Calculated properties

## Hf2ZrS6 (C2/m)
DFT (r2SCAN) results
r2SCAN gap without the coupling: 1.20 eV

## C14H18I2N2P2 (P21)
DFT (r2SCAN) results
r2SCAN gap without the coupling: 2.18 eV

## rhombohedral AcHBrCl (R3m)
DFT (r2SCAN) results
r2SCAN gap without the coupling: 4.92 eV

## tetragonal KLiTl₂Cl₈ (I4̄)
DFT (r2SCAN) results
r2SCAN gap without the coupling: 2.46 eV

## monoclinic Al₄TiO₈ (C2/m)
DFT (r2SCAN) results
r2SCAN gap without the coupling: 2.91 eV

## monoclinic CsH₂PO₃Se (Cm)
DFT (r2SCAN) results
r2SCAN gap without the coupling: 4.43 eV

## Cs6BrF5 (C2/m)
DFT (r2SCAN) results
r2SCAN gap without the coupling: 5.59 eV

## monoclinic C₈H₈N₂S₂ (P2₁/c)
DFT (r2SCAN) results
r2SCAN gap without the coupling: 2.38 eV

## triclinic C₁₃H₂₁NO₂ (P1̄)
DFT (r2SCAN) results
r2SCAN gap without the coupling: 4.50 eV

## orthorhombic BPBr₆ (Pnma)
DFT (r2SCAN) results
r2SCAN gap without the coupling: 3.10 eV

## triclinic BaBiO(AsO₄) (P1̄)
DFT (r2SCAN) results
r2SCAN gap without the coupling: 4.00 eV

## trigonal La₁₀MgTi₇O₃₀ (P3)
DFT (r2SCAN) results
r2SCAN gap without the coupling: 2.77 eV

## hexagonal BaPtO₃ (P6₃cm)
DFT (r2SCAN) results
r2SCAN gap without the coupling: 2.35 eV

## LaAc4N5 (I4)
DFT (r2SCAN) results
r2SCAN gap without the coupling: 0.21 eV

## trigonal Li₂SrPbSb₂ (P3̄m1)
DFT (r2SCAN) results
r2SCAN gap without the coupling: 0.82 eV

## orthorhombic Zr₂ICl₅ (Amm2)
DFT (r2SCAN) results
r2SCAN gap without the coupling: 0.37 eV